{"formula": "monoclinic NaWBr6", "sg": "C2/c", "xc": "HSE06 hybrid DFT", "calculated band gap [eV]": 1.12}
{"formula": "Ba8NiAu2", "sg": "C2/m", "xc": "r2SCAN meta-GGA", "volume [Å³ per atom]": 48.2}
{"formula": "monoclinic BaPt4As6", "sg": "C2/c", "xc": "r2SCAN meta-GGA", "bulk modulus [GPa]": 124}
{"formula": "monoclinic Rb2AcNp2O7", "sg": "P21", "xc": "r²SCAN+U", "nearest neighbours (Np–O) [Å]": 1.95, "nearest neighbours (Ac–O) [Å]": 2.58, "nearest neighbours (Rb–O) [Å]": 2.78}